Computed values

* monoclinic Ca7SnGe12O32 [Cm], gap: HSE06, wavelength: 589, thickness: 500: r²SCAN with independent particles and HSE06's gap, at long wavelengths independent-particle refractive index in the long-wavelength limit 1.87, independent-particle birefringence Δn in the long-wavelength limit 0.030
* TlInGaI3 [P21/m], gap: HSE06, wavelength: 589, thickness: 500: r²SCAN with independent particles and HSE06's gap, at long wavelengths independent-particle refractive index in the long-wavelength limit 2.77, independent-particle birefringence Δn in the long-wavelength limit 0.082